First-principles data

Rb₂MgGeTe₄ in No. 121 by r2SCAN → calculated E_g 1.18 eV
In₅Ga₂PSb₆ in No. 160, (0001) biaxial strain, ε = -2% by HSE06 → calculated E_g 0.00 eV
Pb₄SeTeS₂ in No. 65 by HSE06 → calculated E_g 0.60 eV
CdTe in No. 156 by HSE06 → calculated E_g 1.63 eV [experiment: CdTe (zincblende, F-43m): band gap = 1.4 eV]
LiSrAs in Pnma, (010) surface, 6.7 Å film by HSE06 → calculated E_g 1.61 eV
PbHg3Se4 in Pmn21 by HSE06 → calculated E_g 1.40 eV
double perovskite CaFeTi₂O₆ by HSE06 → calculated E_g 1.71 eV
SrCo(PO₄)₂ in No. 12 by HSE06 → calculated E_g 2.05 eV
ordered Mg₀.₇₅Hg₀.₂₅O in No. 156 by HSE06 → calculated E_g 1.34 eV
La₅C₂I₉ in No. 2 by HSE06 → calculated E_g 2.00 eV
MgZn₄Se₃Te₂ in No. 8, (001) biaxial strain, ε = +2% by PBEsol+D3(BJ) → calculated E_g 1.10 eV
C15 Laves phase BaPt₂ by r2SCAN → calculated E_g 0.00 eV
Li₂LuYSe₄ in No. 10 by HSE06 → calculated E_g 2.46 eV
ZrV(PO₄)₂ in No. 12 by HSE06 → calculated E_g 2.39 eV
Bi₂MnSe₄ in No. 12 by HSE06 → calculated E_g 1.34 eV
downeyite (SeO₂) by HSE06 → calculated E_g 5.14 eV